PET-OMat-S (machine-learned potential) predicts that Re3N (P-6m2) (remark: without LO-TO splitting) has a highest zone-center phonon frequency of 469 cm-1.
r²SCAN gives wurtz-stannite Cu2HgSiSe4 (remark: without LO-TO splitting) a highest zone-center phonon frequency of 410 cm-1.